First-principles data

[DFT-r2SCAN] K2Rb3IO6 (C2/m): potassium electric field gradient (Vzz) = 5.30 ×10²¹ V/m², ηQ(K) = 0.08, magnitude of CQ(K) = 7.73 MHz, highest-frequency K NQR line = 3.87 MHz, iodine electric field gradient (Vzz) = -0.37 ×10²¹ V/m², ηQ(I) = 0.56
[DFT-r2SCAN] Ca6Sr5Ba2 (Pbam): barium electric field gradient (Vzz) = -1.08 ×10²¹ V/m², ηQ(Ba) = 0.93, magnitude of CQ(Ba) = 6.14 MHz, highest-frequency Ba NQR line = 3.48 MHz
[DFT-r2SCAN] MoCr2MnB4 (Pmm2): molybdenum electric field gradient (Vzz) = -2.27 ×10²¹ V/m², ηQ(Mo) = 0.37, magnitude of CQ(Mo) = 1.21 MHz, highest-frequency Mo NQR line = 0.354 MHz, manganese electric field gradient (Vzz) = 0.88 ×10²¹ V/m², ηQ(Mn) = 0.03
[DFT-r2SCAN] BiNiAs (P21/c): nickel electric field gradient (Vzz) = 1.47 ×10²¹ V/m², ηQ(Ni) = 0.82, magnitude of CQ(Ni) = 5.75 MHz, highest-frequency Ni NQR line = 3.18 MHz, bismuth electric field gradient (Vzz) = -18.2 ×10²¹ V/m², ηQ(Bi) = 0.40
[DFT-r2SCAN] SrPt2B2C (I4/mmm): strontium electric field gradient (Vzz) = 3.99 ×10²¹ V/m², ηQ(Sr) = 0.00, magnitude of CQ(Sr) = 29.4 MHz, highest-frequency Sr NQR line = 4.90 MHz, ηQ(B) = 0.00
[DFT-r2SCAN] Ag3OF (P21/c): oxygen electric field gradient (Vzz) = -4.43 ×10²¹ V/m², ηQ(O) = 0.34, magnitude of CQ(O) = 2.74 MHz, highest-frequency O NQR line = 0.804 MHz, fluorine electric field gradient (Vzz) = -4.06 ×10²¹ V/m², ηQ(F) = 0.88
[DFT-r2SCAN] InMn3Sb5 (P6/mmm): manganese electric field gradient (Vzz) = -5.66 ×10²¹ V/m², ηQ(Mn) = 0.33, magnitude of CQ(Mn) = 45.1 MHz, highest-frequency Mn NQR line = 13.3 MHz, indium electric field gradient (Vzz) = -2.74 ×10²¹ V/m², ηQ(In) = 0.00
[DFT-r2SCAN] GaPd7As2Te2 (I4/mmm): gallium electric field gradient (Vzz) = -0.65 ×10²¹ V/m², ηQ(Ga) = 0.00, magnitude of CQ(Ga) = 2.69 MHz, highest-frequency Ga NQR line = 1.35 MHz, arsenic electric field gradient (Vzz) = -9.51 ×10²¹ V/m², ηQ(As) = 0.00
[DFT-r2SCAN] SnTiScC (P-3m1): scandium electric field gradient (Vzz) = 1.76 ×10²¹ V/m², ηQ(Sc) = 0.00, magnitude of CQ(Sc) = 9.37 MHz, highest-frequency Sc NQR line = 2.01 MHz, titanium electric field gradient (Vzz) = 1.40 ×10²¹ V/m², ηQ(Ti) = 0.00
[r²SCAN+U] FeRbF3 (Cmmm): rubidium electric field gradient (Vzz) = -1.19 ×10²¹ V/m², ηQ(Rb) = 0.02, magnitude of CQ(Rb) = 3.83 MHz, highest-frequency Rb NQR line = 1.91 MHz, iron electric field gradient (Vzz) = 20.9 ×10²¹ V/m², ηQ(Fe) = 0.05
[r²SCAN+rVV10] PaKSe4 (Cmme): potassium electric field gradient (Vzz) = -1.34 ×10²¹ V/m², ηQ(K) = 0.55, magnitude of CQ(K) = 1.95 MHz, highest-frequency K NQR line = 1.02 MHz
[DFT-r2SCAN] Al2PdCr (P4/mmm): chromium electric field gradient (Vzz) = 1.28 ×10²¹ V/m², ηQ(Cr) = 0.00, magnitude of CQ(Cr) = 4.66 MHz, highest-frequency Cr NQR line = 2.33 MHz, palladium electric field gradient (Vzz) = -0.83 ×10²¹ V/m², ηQ(Pd) = 0.00
[DFT-r2SCAN] LuSF (R-3m): sulfur electric field gradient (Vzz) = 1.37 ×10²¹ V/m², ηQ(S) = 0.00, magnitude of CQ(S) = 2.31 MHz, highest-frequency S NQR line = 1.15 MHz, fluorine electric field gradient (Vzz) = -2.70 ×10²¹ V/m², ηQ(F) = 0.00
[DFT-r2SCAN] NbLaSi (I4/mmm): silicon electric field gradient (Vzz) = -0.10 ×10²¹ V/m², ηQ(Si) = 0.74
[DFT-r2SCAN] MnRh2Cu (P4/mmm): copper electric field gradient (Vzz) = -0.94 ×10²¹ V/m², ηQ(Cu) = 0.00, magnitude of CQ(Cu) = 5.02 MHz, highest-frequency Cu NQR line = 2.51 MHz
[DFT-r2SCAN] NiYSb (P63mc): antimony electric field gradient (Vzz) = 8.30 ×10²¹ V/m², ηQ(Sb) = 0.00, magnitude of CQ(Sb) = 109 MHz, highest-frequency Sb NQR line = 32.7 MHz